According to r²SCAN+rVV10, Ca<sub>2</sub>Cu<sub>3</sub>Zn<sub>2</sub> (space group Cmcm) has a net magnetic moment per formula unit of 0.00 μB. According to r²SCAN+rVV10, MgSnO (space group P4/nmm) has a net magnetic moment per formula unit of 0.00 μB. According to r²SCANh, SrO (space group P6<sub>3</sub>/mmc) has a net magnetic moment per formula unit of 0.00 μB. According to PBE+U, KLiCoO<sub>2</sub> (space group C2/m) has a net magnetic moment per formula unit of 0.00 μB. According to r²SCAN+rVV10, Ag<sub>4</sub>CoS<sub>3</sub> (space group Pca2<sub>1</sub>) has a net magnetic moment per formula unit of 0.00 μB. At the DFT (r2SCAN) level, Th<sub>2</sub>FeSnN<sub>2</sub>As<sub>2</sub> (space group P-4m2) (remark: another spin order may be lower) shows a net magnetic moment per formula unit of 2.14 μB. At the DFT (PBEsol) level, CrPd<sub>4</sub> (space group I4/m) (remark: not the ground state) shows a net magnetic moment per formula unit of 3.07 μB. At the DFT (PBEsol) level, B2 CoTi shows a net magnetic moment per formula unit of 0.86 μB. At the DFT (r2SCAN) level, ScCl<sub>3</sub> (space group R-3) shows a net magnetic moment per formula unit of 0.00 μB. At the r²SCAN+U level, NiSb2O6 (space group P42/mnm) shows a net magnetic moment per formula unit of 0.00 μB. According to r²SCAN+U, CuInTc<sub>2</sub>O<sub>6</sub> (space group R3) has a net magnetic moment per formula unit of 0.00 μB. According to HSEsol, TlLaSe<sub>2</sub> (space group Fm-3m) has a net magnetic moment per formula unit of 0.00 μB. At the DFT (LDA) level, Rh3Co (space group Pm-3m) shows a net magnetic moment per formula unit of 2.30 μB. At the DFT (PBEsol) level, Fe<sub>3</sub>Co<sub>2</sub>Ni<sub>3</sub>B<sub>4</sub> (space group Cm) (remark: another spin order may be lower) shows a net magnetic moment per formula unit of 7.53 μB. At the DFT (r2SCAN) level, HfSiSe (space group P4/nmm) shows a net magnetic moment per formula unit of 0.00 μB. According to DFT (r2SCAN), NiRhIr (space group C2/m) has a net magnetic moment per formula unit of 1.03 μB. According to PBEsol+SOC, TaFe<sub>4</sub>Zn (space group F-43m) has a net magnetic moment per formula unit of 5.95 μB. According to WC, ZnMnGe (space group P4/nmm) (remark: not the ground state) has a net magnetic moment per formula unit of 1.93 μB. At the DFT (PBE) level, HgIn<sub>6</sub>Bi<sub>2</sub> (space group R-3m) shows a net magnetic moment per formula unit of 0.00 μB. At the SCAN level, Fe5Ni3 (space group Im-3m) (remark: another spin order may be lower) shows a net magnetic moment per formula unit of 17.19 μB. At the DFT (r2SCAN) level, RbZr10O4N8 (space group P21/m) shows a net magnetic moment per formula unit of 0.00 μB. According to r²SCAN+rVV10, NdTaO4 (space group P2/c) (remark: 4f moments left out) has a net magnetic moment per formula unit of 0.00 μB. According to DFT (r2SCAN), La<sub>3</sub>WN<sub>5</sub> (space group I4/mcm) has a net magnetic moment per formula unit of 0.00 μB. At the DFT (r2SCAN) level, Hf<sub>4</sub>TiPd (space group P4/mmm) shows a net magnetic moment per formula unit of 0.00 μB. According to DFT (PBE), La<sub>5</sub>Ru<sub>2</sub>Tl (space group I4/mcm) has a net magnetic moment per formula unit of 0.00 μB. At the DFT (r2SCAN) level, Zr<sub>2</sub>Ni<sub>2</sub>In (space group P4/mbm) shows a net magnetic moment per formula unit of 0.00 μB. At the DFT (LDA) level, TiVCr<sub>2</sub>N<sub>4</sub> (space group Pmmm) (remark: another spin order may be lower) shows a net magnetic moment per formula unit of 4.0 μB. According to r²SCAN+rVV10, Ti2O3(OH)2·2H2O (space group P21/m) has a net magnetic moment per formula unit of 0.00 μB. At the r²SCAN+rVV10 level, Na<sub>3</sub>PbCl<sub>6</sub> (space group P2<sub>1</sub>/c) (remark: the magnetic order is undecided) shows a net magnetic moment per formula unit of 1.0 μB. At the hybrid DFT (HSE06) level, Li<sub>2</sub>TiN<sub>2</sub> (space group P-3m1) shows a net magnetic moment per formula unit of 0.00 μB. According to r²SCAN+U, quadruple perovskite CaCu3Fe4O12 (space group Im-3) has a net magnetic moment per formula unit of 9.0 μB. At the PBE+U level, Mn2Bi3O7 (space group Cmc21) (remark: another spin order may be lower) shows a net magnetic moment per formula unit of 9.0 μB.